Computed values

1. IrP₂ in Pbca, #61, wavelength: 630, thickness: 600, diameter: 10, bias: 0.5, gap: HSE06, bands: semilocal: HSE06, with r²SCAN's spin-orbit correction theoretical bandgap of the photodiode absorber 1.52 eV